Within TM, PbHg2Te3 (P-3m1) is found to have a unit cell volume (Z = 1) of 175.4 Å³ and a volume per atom of 29.24 Å³.
ReSTe (F-43m) was studied in PET-OMat-S+D3(BJ) (machine-learned potential), where its conventional cell volume (Z = 16) equals 1003 Å³.
Within r2SCAN, CsS2 (I4/mmm) is found to have a unit-cell volume of 213.1 Å³, a number of atoms in the cell of 6 and a volume per atom of 35.51 Å³.
Within LDA, alpha-AgGaO2 (R-3m) is found to have a unit-cell volume (hexagonal axes, 12 atoms) of 140.4 Å³.
beta-KBiSe2 was studied in SCAN, where its conventional cell volume (hexagonal axes) equals 363.0 Å³, its number of atoms in the cell equals 12 and its volume per atom equals 30.25 Å³.
Within PBEsol, B1 LaAs is found to have a unit-cell volume (Z = 4) of 228.5 Å³.
TiVS4 (P2/m) was studied in HSE06+D3(BJ), where its conventional cell volume equals 103.7 Å³ and its number of atoms in the cell equals 6.
Within r2SCAN, CsPaO3 (C2/m) is found to have a unit cell volume (Z = 8) of 880.0 Å³.
CaLaRhNi (Amm2) was studied in HSE06, where its volume of the unit cell (8 atoms) equals 181.0 Å³.
AuCu3 (P4/nmm) was studied in PBEsol, where its volume of the unit cell equals 102.5 Å³, its number of atoms in the cell equals 8 and its volume per atom equals 12.81 Å³.
Within r2SCAN, ordered LaPt2Ge1.5Si0.5 (P-4m2) is found to have a volume of the unit cell of 191.8 Å³ and a number of atoms in the cell of 10.
Within r2SCAN+rVV10, KBa2As (Cmcm) is found to have a cell volume V of 707.4 Å³ and a number of atoms in the cell of 16.
Zn3Sb2 (P4_2/nmc) was studied in PBE, where its volume of the conventional unit cell equals 1028 Å³ and its number of atoms in the cell equals 40.
LiBeH3 (P-1) was studied in r2SCAN, where its cell volume V (Z = 2) equals 94.50 Å³.
Within PET-OMat-S (machine-learned potential), PuBi (Fm-3m) (remark: not the ground state) is found to have a conventional cell volume (8 atoms) of 265.4 Å³ and a volume per atom of 33.17 Å³.
Within r2SCAN+rVV10, K2ZrSnTe5 (P-1) is found to have a unit cell volume of 633.4 Å³ and a number of formula units Z of 2.
W4Nb3 (R-3m) was studied in LDA, where its conventional cell volume (hexagonal axes) equals 338.7 Å³ and its number of atoms in the cell equals 21.
MgPSe3 (R-3) was studied in SevenNet-0+D3(BJ) (machine-learned potential), where its unit-cell volume (hexagonal axes) equals 681.8 Å³ and its number of atoms in the cell equals 30.
Within r2SCAN, MnPd3Al4 (P4/mmm) (remark: doubtful) is found to have a unit cell volume (8 atoms) of 113.5 Å³.
Within MACE-MPA-0+D3(BJ) (machine-learned potential), Y2Bi2Se3Te3 (Cm) is found to have a unit-cell volume of 614.8 Å³ and a number of formula units Z of 2.
Pt3NiSi4 (P2_1/m) was studied in SevenNet-0 (machine-learned potential), where its volume of the conventional unit cell (Z = 2) equals 234.0 Å³.
CdHgSe2 (R3m) was studied in LDA, where its unit cell volume (hexagonal axes) equals 666.2 Å³ and its number of formula units Z equals 6.
Within r2SCAN, In2Al3As4Sb (Cm) is found to have a cell volume of 522.9 Å³ and a number of formula units Z of 2.
MgCdHg3S5 (R3m) was studied in PBEsol+D3(BJ), where its unit cell volume (hexagonal axes) equals 725.1 Å³ and its number of formula units Z equals 3.